DFT results

Ca1 Eu1 Fe4 Si4 (Cmmm, orthorhombic), (010) biaxial strain, ε = -3%
functional: SCAN+rVV10
spin polarisation of the electronic states near the Fermi level: -13.39 %
maximum site-projected spin moment: 6.498 Bohr magnetons

cubic SrVO3 (Pm-3m), +6.75% shear strain between [110] and [001]
functional: revTPSS
remark: doubtful: the k-mesh, or the interpolation on it, may be too coarse
spin polarisation of the electronic states near the Fermi level: 20.16 %
maximum site-projected spin moment: 0.354 Bohr magnetons

As2 Co1 Zr2 (P6_3/mmc, hexagonal)
functional: GGA-PBEsol
remark: doubtful
spin polarisation of the electronic states near the Fermi level: -25.46 %

Ba1 Co3 Pb2 (P6/mmm, hexagonal)
functional: GGA-PBEsol
remark: doubtful
spin polarisation of the electronic states near the Fermi level: -32.45 %
maximum site-projected spin moment: 0.336 Bohr magnetons

Co1 Cu5 In4 (P3m1, trigonal)
functional: r²SCAN
remark: doubtful
spin polarisation of the electronic states near the Fermi level: -7.34 %

Ge3 Ru4 V1 (I4/mmm, tetragonal), (100) surface plane, 6.3 Å thick film
functional: HSE
remark: doubtful
spin polarisation of the electronic states near the Fermi level: 30.92 %

Co1 Mn2 Sn1 (F-43m, cubic), (111) biaxial strain, ε = +1%
functional: r²SCAN
remark: doubtful: the run may have ended in a false, metastable or unconverged electronic or spin state
spin polarisation of the electronic states near the Fermi level: 67.96 %
maximum site-projected spin moment: 3.926 Bohr magnetons